With r²SCAN+rVV10, we obtain for W2SeS3 [Pm] a unit cell volume of 112.6 Å³ and a number of formula units Z of 1.